compound & method & remark & electron injection barrier [eV] & hole injection barrier [eV] \\
\hline
Pt2Te3 on Si(111) & r²SCAN with HSE06 band edges & this method failed its lab check & 0.80 & 0.32 \\
Fm-3m La(100) on P-1 HfZrO4(001) [baddeleyite (001)] & r²SCAN+rVV10 with HSE06 band edges & this method failed a lab check: a barrier's change between two metals on one substrate & 0.91 & 4.46 \\